Computed values

According to DFT-PBEsol, Co4Pt2Cu3Ni3 (Pmm2) (1 + 1 superlattice) has an atomic volume of 11.6 Å³ per atom.